Calculated properties

Q: What does HSE06 give for diffusion of the Te_Si-V_Si complex in 3C-SiC in F-43m, No. 216 (singly positive, unpaired electrons: 1)?
A: The migration barrier in all three dimensions is 6.19 eV and the energy at the top of the highest solute-atom jump is 5.31 eV.

Q: What does HSE06 give for Sb migration by the interstitial mechanism in GeO2 in P42/mnm (rutile, charge +3)?
A: The migration barrier in all three dimensions is 2.73 eV.

Q: What does r2SCAN on a learned potential's paths give for migration of the sulfur interstitial in YLa₃S₄ in C2/m, No. 12 (path: the easiest)?
A: The migration energy ΔEm is 0.88 eV.

Task: estimate the r2SCAN result for Mn migration by the interstitial mechanism in TiO2 in I41/amd (anatase, charge +3, unpaired electrons: 4).
Answer: migration barrier in all three dimensions 0.95 eV